Si<sub>3</sub>CO<sub>8</sub> (C2) | GGA-PBEsol | conventional cell volume: 337.6 Å³ | number of atoms in the cell: 24
CrMg<sub>3</sub>N<sub>4</sub> (Pmn2<sub>1</sub>) | r2SCAN meta-GGA | conventional cell volume (16 atoms): 191.5 Å³
AlScCu<sub>2</sub>O<sub>4</sub> (P3) | r2SCAN meta-GGA | conventional cell volume (Z = 10): 904.8 Å³
Al<sub>3</sub>CuNi<sub>2</sub> (Cmmm) | DFT-LDA | conventional cell volume: 139.2 Å³ | number of formula units Z: 2 | volume per atom: 11.60 Å³
Cs<sub>3</sub>KTe<sub>2</sub>O<sub>6</sub> (P-1) | r2SCAN+rVV10 | conventional cell volume: 557.8 Å³ | number of formula units Z: 2 | volume per atom: 23.24 Å³
Ba4ZnGa12Sn4P6 (I-43m) | r2SCAN meta-GGA | conventional cell volume: 1286 Å³ | number of formula units Z: 2
cesium lithium scandium chloride (Cs2LiScCl6) (#164) | r2SCAN-L | conventional cell volume: 276.2 Å³ | number of formula units Z: 1
CaMg2Pd3 (P4/mmm) | MACE-MPA-0 (machine-learned potential) | conventional cell volume (6 atoms): 107.8 Å³ | volume per atom: 17.96 Å³
Au<sub>4</sub>La (I4/mmm) | HSE06 hybrid DFT | conventional cell volume (10 atoms): 218.0 Å³
Ga<sub>6</sub>B (P6<sub>3</sub>/mcm) | r2SCAN meta-GGA | conventional cell volume (Z = 2): 246.5 Å³
SnSb4Se4 (P-3m1) | r2SCAN+rVV10 | conventional cell volume (9 atoms): 253.9 Å³
CsPbSb (P63mc) | GGA-PBEsol | conventional cell volume (Z = 2): 251.8 Å³ | volume per atom: 41.97 Å³
GaRhFeZr (F-43m) | HSEsol | conventional cell volume: 226.4 Å³ | number of formula units Z: 4 | volume per atom: 14.15 Å³
hexagonal Na<sub>3</sub>P | GGA-PBEsol | conventional cell volume (Z = 2): 184.6 Å³
AuCaSb (P6<sub>3</sub>mc) | PET-OMat-S (machine-learned potential) | conventional cell volume (Z = 2): 152.6 Å³
Mg<sub>2</sub>Ge<sub>2</sub>As<sub>3</sub>P (C2) | GGA-PBEsol | conventional cell volume: 382.8 Å³ | number of atoms in the cell: 16 | volume per atom: 23.92 Å³
BiRb<sub>2</sub>Cs (Fm-3m) | PBEsol+D3(BJ) | conventional cell volume (16 atoms): 654.6 Å³
YMnIr2Al intermetallic (#119) | r2SCAN meta-GGA (remark: not the ground state) | conventional cell volume (Z = 2): 179.7 Å³
ScZrP2 (R-3m) | r2SCAN meta-GGA | conventional cell volume (hexagonal axes): 223.3 Å³ | number of atoms in the cell: 12 | volume per atom: 18.61 Å³
CSi<sub>3</sub> (Fmm2) | PET-OMAD-S (machine-learned potential) | conventional cell volume: 245.1 Å³ | number of formula units Z: 4
Cd<sub>6</sub>S<sub>5</sub>Se (P31m) | r2SCAN meta-GGA | conventional cell volume (12 atoms): 312.2 Å³
Ga<sub>5</sub>P<sub>2</sub>As<sub>2</sub>Sb (I-4m2) | GFN1-xTB (tight binding) | conventional cell volume: 486.4 Å³ | number of formula units Z: 2 | volume per atom: 24.32 Å³
NiCo<sub>2</sub>Mn<sub>3</sub>As<sub>3</sub> (Amm2) | r2SCAN meta-GGA | conventional cell volume: 240.1 Å³ | number of formula units Z: 2
AlNi<sub>6</sub>Fe<sub>5</sub> (Immm) | GGA-PBEsol | conventional cell volume: 261.5 Å³ | number of formula units Z: 2
TcAgO<sub>4</sub> (I-42m) | r2SCAN meta-GGA | conventional cell volume (12 atoms): 181.2 Å³
beta-PbF<sub>2</sub> | PET-OMAD-S (machine-learned potential) | conventional cell volume (12 atoms): 205.3 Å³
Ga<sub>2</sub>In<sub>4</sub>N<sub>3</sub>As<sub>3</sub> (P3m1) | r2SCAN meta-GGA | conventional cell volume (Z = 1): 239.0 Å³
NaRu4P4 (P4/nmm) | r2SCAN+rVV10 | conventional cell volume (18 atoms): 292.3 Å³
Ta<sub>2</sub>O<sub>5</sub> (C2/m) | HSE06 hybrid DFT | conventional cell volume (Z = 2): 252.6 Å³
Os<sub>2</sub>TaSc (Fm-3m) | r2SCAN meta-GGA | conventional cell volume (Z = 4): 256.8 Å³ | volume per atom: 16.05 Å³
Sn<sub>4</sub>CsAs<sub>3</sub> (P4/mmm) | GGA-PBE | conventional cell volume: 273.6 Å³ | number of atoms in the cell: 8
MgGeN<sub>2</sub> (R3m) | GGA-PBEsol | conventional cell volume (hexagonal axes): 143.7 Å³ | number of formula units Z: 3